Computed values

Task: estimate the MACE-MPA-0 (machine-learned potential) result for AlBPSb (Pm) (remark: without LO-TO splitting).
Answer: highest optical phonon frequency at Γ 503 1/cm

Q: What does r²SCAN+rVV10 give for beryllium fluoride (Cmc21)?
A: The calculated E_g is 9.37 eV.

Q: What does r²SCAN+U give for Ba2VO(PO4)2 (C2/c)?
A: The N_v at 300 K is 1.1e+21 per cm³, the spacing between the uppermost valence band and the next one of like spin is 0.00 eV and the ΔE to VB top of opposite spin is 1.33 eV.

Task: estimate the r2SCAN result for Pd4Ni4Ge5Si3 (Pm).
Answer: density of states within about 0.4 eV of the Fermi energy 0.297 states/eV per atom

Q: What does r2SCAN give for Sc3NiRh (P21/m)?
A: The second-order elastic constant C46 is 2.9 GPa.

Q: What does HSE06 give for chalcopyrite magnesium silicon phosphide (+0.5% axial strain in the [100] direction)?
A: The energy at which optical absorption first reaches 10 per micrometre is 3.548 eV, the optical reflectance for 589 nm light is 23.91 %, the 589 nm refractive index is 2.914, the extinction coefficient k at 589 nm is 0.000, the 193 nm refractive index is 2.279 and the extinction coefficient k at 193 nm is 2.640.

Q: What does r²SCAN+rVV10 give for a (0001) slab of pilsenite (Bi4Te3)?
A: The γ_surf is 0.22 J m⁻².

Task: estimate the HSE06 result for Ca4Bi2S (I4/mmm).
Answer: calculated lowest direct bandgap 1.13 eV, calculated band-gap energy (incl. SOC) 0.64 eV and calculated E_g^dir (with SOC) 0.64 eV

Q: What does r2SCAN give for AuGeTeO6 (C2/c)?
A: The magnetic moment is 0.00 μB/atom.

Task: estimate the r2SCAN result for SrCo3B2 (P6/mmm).
Answer: mean imaginary part of the interband dielectric function from 800 to 2500 nm 27

Task: estimate the r²SCAN with HSE06 band edges result for a germanium-for-antimony substitution (Ge_Sb) in CdSb-type zinc monoantimonide.
Answer: (0/-1) acceptor level above the valence band 0.00 eV and (0/-1) acceptor level below the conduction band 0.62 eV

Q: What does HSE06 give for a lithium-for-magnesium substitution (Li_Mg) in Mg2Al4Si5O18 (Cccm) (remark: further charges may be stable)?
A: The (0/-1) acceptor level above the valence band is 0.72 eV and the (0/-1) acceptor level below the conduction band is 6.00 eV.

Task: estimate the r²SCAN + spin-orbit coupling result for electrons in CdI2-type SiS2 (P-3m1).
Answer: S (600 K, doping 1e+18 cm⁻³) -665 uV/K, S (600 K, doping 1e+19 cm⁻³) -466 uV/K, S (600 K, doping 1e+20 cm⁻³) -270 uV/K and S (600 K, doping 1e+21 cm⁻³) -91 uV/K

Q: What does r2SCAN give for Ta3Sb(PO4)6 (R3)?
A: The static ε_r is 11.8.

Task: estimate the PBEsol result for ScHfMo4 (F-43m) (under 10 GPa).
Answer: lowest ω_opt(Γ) (< 0 if imaginary) 149.8 1/cm

Q: What does r2SCAN give for the neutral oxygen vacancy (V_O) in M'-lutetium tantalate (P2/c) (4g (0.27, 0.43, -0.0), oxygen-rich growth)?
A: The E_f is 6.29 eV.

Q: What does r²SCAN+rVV10 give for BaInSe2 (P21/c)?
A: The Drude plasma energy ħΩ_p is 1.81 eV, the square root of the mean-square Fermi velocity is 5.48 ×10⁵ m/s, the resistivity–mean free path product (ρλ) is 88.4 ×10⁻¹⁶ Ω m², the smallest intraband plasma frequency is 0.38 eV, the maximum plasma energy ħω_p is 3.02 eV and the product of bulk resistivity and mean free path (ρ_0λ) along the optimal axis is 32.8 ×10⁻¹⁶ Ω m².

Task: estimate the r2SCAN result for MgCdInBi (Pmmm) (ε = -2.4% along [001], all other strain components zero) (remark: without LO-TO splitting).
Answer: highest optical phonon frequency at Γ 175 1/cm

Q: What does PBEsol give for BeZn3S4 (P-43m) (ε = +1.6% along [001], all other strain components zero)?
A: The lowest ω_opt(Γ) (< 0 if imaginary) is 94.73 1/cm, the ε_∞ (isotropic average) is 5.904, the isotropically averaged refractive index n(λ → ∞) is 2.430 and the optical anisotropy Δn (n_e − n_o) is 0.013.

Q: What does r2SCAN give for MgGa2Sn2 (P4/mbm)?
A: The unscreened intraband plasma energy is 7.44 eV, the minimum unscreened ħω_p over polarizations is 6.86 eV, the position of the lowest plasmon resonance is 13.36 eV, the plasmonic quality factor −ε_1/ε_2 at 633 nm is 1.2, the solar absorptance α_s (opaque) is 15 % and the VLT (10 nm film) is 10 %.

Q: What does r2SCAN give for LuSiO (R-3m)?
A: The calculated direct band gap is 1.269 eV.

Task: estimate the r2SCAN result for K3MnCrO8 (R3m).
Answer: (e_31,f²/ε)_max 0.11 GPa

Q: What does r2SCAN give for MnRhGe (Pnma)?
A: The mean Bader effective charge Q_B of Mn is 0.87 e, the mean Bader effective charge Q_B of Rh is -0.79 e and the mean Bader effective charge Q_B of Ge is -0.07 e.

Q: What does r2SCAN give for La3IrSn3 (C2/m)?
A: The Ir–Sn nearest-neighbor distance is 2.71 angstrom, the nearest-neighbour Sn–Sn distance is 2.97 angstrom, the La–Ir nearest-neighbor distance is 3.13 angstrom and the La–Sn nearest-neighbor distance is 3.28 angstrom.